DFT results

a hydrogen-like model (on r2SCAN+rVV10's band mass) run on InGa2As3 (Cc), Hg on In's site (remark: a hydrogen-like estimate) finished: acceptor level above the VBM = 0.02 eV, distance of the deepest charge transition level from the closer band edge = 0.02 eV
r2SCAN+rVV10, against HSE06's band edges run on CuGaTeSe (I2_12_12_1), palladium-for-gallium substitution (Pd_Ga) finished: acceptor level above the VBM = 0.24 eV, distance of the deepest charge transition level from the closer band edge = 0.24 eV